Calculated properties

At the HSE06 + spin-orbit coupling level, holes in Zr2RuPdSb2 (space group I-42d) shows a Seebeck coefficient S at T = 300 K and doping concentration 1e+18 cm⁻³ of 518 μV K⁻¹, a Seebeck coefficient S at T = 300 K and doping concentration 1e+19 cm⁻³ of 324 μV K⁻¹, a Seebeck coefficient S at T = 300 K and doping concentration 1e+20 cm⁻³ of 155 μV K⁻¹ and a Seebeck coefficient S at T = 300 K and doping concentration 1e+21 cm⁻³ of 87 μV K⁻¹.

According to r²SCAN, Mg₄AgZn₃ (space group R3̄m) has a volume per atom of 17.5 A^3/atom.

According to r²SCAN, La2ZnPdO6 (space group R-3) has an electron effective mass m* of 1.40 m₀.

According to r²SCAN+rVV10, CsSb₂ (space group C2/m) has a computed energy band gap of 0.15 eV.